Pr2B4O8ICl (P1) by r2SCAN+rVV10, harmonic → min. optical phonon freq. at Γ (DFT-r2SCAN, neg. if imag.) 27 cm-1, maximum Γ-point phonon frequency ω_max (r²SCAN, no non-analytic term correction) 1468 cm-1, ω_min at cell-doubling q-points (r2SCAN, negative if imaginary) 13 cm-1, r2SCAN imaginary soft-mode frequency (most negative value, 0 if none) 0 cm-1, r²SCAN maximum phonon frequency ω_max 1551 cm-1, mode-averaged phonon frequency ω_avg from the r2SCAN meta-GGA 525 cm-1